Computed values

Crystal, Symmetry, Functional, Result
CoIn2, "P-1, No. 2", r2SCAN, saturation magnetic polarisation Js 0.14 T; spin polarisation P(EF) -15 %
Ba2InIrO6, "Fm-3m, No. 225", r2SCAN, saturation magnetic polarisation Js 0.17 T; spin polarisation P(EF) -100 %
Sc2InSe, "R3m, No. 160", r2SCAN, saturation magnetic polarisation Js 0.016 T; spin polarisation P(EF) -18 %
BaLaTaVO6, "F-43m, No. 216", r2SCAN, saturation magnetic polarisation Js 0.00 T
CeYSeS, "R3m, No. 160", r2SCAN, saturation magnetic polarisation Js 0.14 T; spin polarisation P(EF) 20 %
Ag3FeF7, Cm, r2SCAN+U, saturation magnetic polarisation Js 0.31 T
Sr3CaFe4O12, "P4/mmm, No. 123", r2SCAN+U, saturation magnetic polarisation Js 0.83 T; spin polarisation P(EF) 99 %
Ba3Lu2OsO9, "P-3m1, No. 164", r2SCAN, saturation magnetic polarisation Js 0.10 T; spin polarisation P(EF) 100 %
Fe5Rh, "P4/mmm, No. 123", r2SCAN, saturation magnetic polarisation Js 2.35 T; spin polarisation P(EF) -52 %
CuMnIrS4, "Imma, No. 74", r2SCAN, saturation magnetic polarisation Js 0.30 T; spin polarisation P(EF) 77 %
PbYbF6, C2/m, r2SCAN, saturation magnetic polarisation Js 0.074 T
TiTa2Se4S2, "P3m1, No. 156", r2SCAN+rVV10, saturation magnetic polarisation Js 0.088 T; spin polarisation P(EF) -35 %
Sr2SnVO6, "P21/c, No. 14", r2SCAN+U, saturation magnetic polarisation Js 0.094 T
CaCe3P4, Cmmm, r2SCAN, saturation magnetic polarisation Js 0.11 T; spin polarisation P(EF) 98 %
Gd3Si6N11, "P4bm, No. 100", r2SCAN, saturation magnetic polarisation Js 0.34 T
Fe9Rh3B4, "Pm, No. 6", r2SCAN, saturation magnetic polarisation Js 1.68 T; spin polarisation P(EF) -54 %
HfFe6Ga6, "Immm, No. 71", r2SCAN, saturation magnetic polarisation Js 0.90 T; spin polarisation P(EF) 42 %
Fe4Ni2GeSi, P-4m2, r2SCAN, saturation magnetic polarisation Js 1.39 T; spin polarisation P(EF) -20 %
Mn4CrS8, R-3m, r2SCAN, saturation magnetic polarisation Js 0.88 T; spin polarisation P(EF) 88 %
Mg2MnSc3S8, "C2/m, No. 12", r2SCAN, saturation magnetic polarisation Js 0.16 T
Y12Co6Cu, "Im-3, No. 204", r2SCAN, saturation magnetic polarisation Js 0.066 T; spin polarisation P(EF) 1 %
Y5In2Te2, Cmce, r2SCAN+rVV10, saturation magnetic polarisation Js 0.14 T; spin polarisation P(EF) 92 %
La2CuZnO6, "R-3, No. 148", r2SCAN, saturation magnetic polarisation Js 0.099 T; spin polarisation P(EF) 96 %
Sr3Ni2Zn2P4, "P-3m1, No. 164", r2SCAN, saturation magnetic polarisation Js 0.016 T; spin polarisation P(EF) -37 %